Simulation summary

r²SCAN gives cubic Hf-Fe-Rh-Al compound HfFeRhAl (space group #216) a vibrational entropy (50 K) of 5.6 J/(mol K), a vibrational entropy (100 K) of 27.6 J/(mol K), a vibrational entropy (200 K) of 74.8 J/(mol K), a vibrational entropy (298 K) of 109.6 J/(mol K), a vibrational entropy (600 K) of 175.6 J/(mol K) and a vibrational entropy (1000 K) of 226.0 J/(mol K).

r²SCAN gives La2Ga2Al (space group P4/mbm) an energy above hull of 76 meV/atom, a cohesive energy of 4.04 eV/atom, a states at Fermi level of 0.77 per eV per atom, an unenhanced Sommerfeld coefficient of 9.10 mJ/(mol K²) and a density of 5.86 g/cm³.

PBEsol+DMFT predicts that tetragonal YNi2B2C (space group #139) (ε_biax = -2.4% in the (100) plane) has an electronic heat capacity coefficient γ of 6.204 mJ/(mol K²). As measured, unstrained YNi2B2C (I4/mmm) has a Sommerfeld coefficient of 19.74 mJ/(mol K²) (single crystal, normal state, from 8 T data, relaxation calorimetry).

PBEsol+DMFT gives Pb2SnNbO6 (space group R3m) an electronic heat capacity coefficient γ of 12.82 mJ/(mol K²).